## Mn3Co6Ga2Si in I4/mmm
PBEsol results
cell volume: 264.4 Å³
number of formula units Z: 2

## Na4TbY3S8 in R-3m
r2SCAN results
cell volume (hexagonal axes, Z = 3): 1090 Å³

## RbPbSb in P63mc
r²SCAN+rVV10 results
cell volume (6 atoms): 238.1 Å³

## Ga5AlSb6 in R3
PBEsol results
cell volume (hexagonal axes): 1032 Å³
number of formula units Z: 3

## Bi2AsS in R-3m
PBEsol results
cell volume (hexagonal axes): 305.2 Å³
number of formula units Z: 3

## BiSc3Se2Te4 in Pm
SevenNet-0 (machine-learned potential) results
cell volume (10 atoms): 336.1 Å³
volume per atom: 33.61 Å³

## indium(I) bromide (InBr) in Cmcm
vdW-DF-cx results
cell volume (Z = 4): 246.0 Å³

## K3Cr4F12 in Im-3m
r2SCAN results
cell volume (Z = 2): 534.3 Å³